| compound | symmetry | system | method | remark | result |
|---|---|---|---|---|---|
| Ti2RuSi2 | Immm | +0.8% biaxial strain in the (001) plane | PBEsol | - | density of states within about 0.2 eV of the Fermi energy 0.684 states/eV per atom; strain energy 2.623 meV atom⁻¹; average in-plane stress (σ<sub>xx</sub> + σ<sub>yy</sub>)/2 (tensile > 0) 3.498 GPa |
| SrTi2O5 | C2 | - | r2SCAN | - | effective mass of electrons along the crystallographic b axis 0.67 m₀; electron eff. mass (4° off the (100) normal) 1.2 m₀; electron effective mass along a direction 4° from [001] 2.6 m₀ |
| monoclinic InMg | C2/m | - | HSE06 | doubtful: it includes the strain energy of another functional's geometry | E<sub>f</sub> -0.10 eV atom⁻¹ |
| rhombohedral CrLaAs<sub>2</sub> | R-3m | - | r2SCAN | - | d<sub>NN</sub>(Cr–As) 2.65 Å; d<sub>NN</sub>(La–As) 3.01 Å |
| monoclinic RhSr<sub>2</sub>SbO<sub>6</sub> | P2<sub>1</sub>/c | - | r2SCAN | - | frequency of the strongest IR mode 608 cm-1; band strength A of the most intense IR absorption 1361 km/mol; sum of infrared (IR) band intensities 8120 km/mol; maximum polar-mode LO frequency ω<sub>LO</sub> 698 cm-1 |
| monoclinic C<sub>12</sub>H<sub>11</sub>NO<sub>3</sub> | Pc | - | r²SCAN+rVV10 | - | calculated direct gap E<sub>g</sub>^dir 3.53 eV |
| monoclinic RhAgLiF<sub>5</sub> | C2/c | - | HSE06 | - | calculated direct gap E<sub>g</sub>^dir 3.59 eV; calculated E<sub>g</sub> (with SOC) 3.52 eV |
| MgBe2Te3 | Cc | Be on Mg's site, in the growth that favours it most | r²SCAN+rVV10 with HSE06 band edges | - | E<sub>form</sub> (E<sub>F</sub> at midgap) 0.03 eV |
| trigonal Sn<sub>2</sub>InCo<sub>9</sub> | P-3m1 | in the Co<sub>9</sub>AuSn<sub>2</sub> lattice | HSE06 | - | net magnetic moment μ 1.36 Bohr magnetons per atom |
| rhombohedral CdMgSe<sub>2</sub> | R3m | Li incorporated on the Cd sublattice | r²SCAN+rVV10 with HSE06 band edges | further charges may be stable | (-/0) defect level above the top of the valence band 0.48 eV; (-/0) defect level below the bottom of the conduction band 1.83 eV |
| α-quartz-type GaAsO<sub>4</sub> | - | holes | HSE06 + spin-orbit coupling | The holes are so heavy that they may hop rather than move in bands, which the calculation assumes | S (900 K, doping 1e+18 cm⁻³) 892 μV/K; S (900 K, doping 1e+19 cm⁻³) 694 μV/K; S (900 K, doping 1e+20 cm⁻³) 496 μV/K; S (900 K, doping 1e+21 cm⁻³) 296 μV/K |
| monoclinic PuYbGe<sub>2</sub>O<sub>7</sub> | C2 | - | r²SCAN+U | - | orbital-resolved DOS at E<sub>F</sub> for O 2p (eV⁻¹ per O atom) 0.031 |
| tetragonal AlIn<sub>2</sub>La | P4/mmm | - | r2SCAN | - | orbital-resolved DOS at E<sub>F</sub> for La 5d (eV⁻¹ per La atom) 0.62; orbital-resolved DOS at E<sub>F</sub> for La 4f (eV⁻¹ per La atom) 0.15; orbital-resolved DOS at E<sub>F</sub> for In 5s (eV⁻¹ per In atom) 0.11; orbital-resolved DOS at E<sub>F</sub> for In 5p (eV⁻¹ per In atom) 0.30; orbital-resolved DOS at E<sub>F</sub> for Al 3p (eV⁻¹ per Al atom) 0.36 |
| orthorhombic ZrLu<sub>2</sub>O<sub>5</sub> | Cmcm | - | r2SCAN | - | volume per atom 14.9 Å³/atom |
| orthorhombic CuNiSc | Cmcm | - | r2SCAN | - | room-temperature resistivity 20.6 μΩ-cm |
| SiO<sub>2</sub>(101) (I-42d) deposited on Si<sub>2</sub>N<sub>2</sub>O(010) | - | - | r²SCAN+rVV10 | - | shortest film–substrate distance 1.63 Å |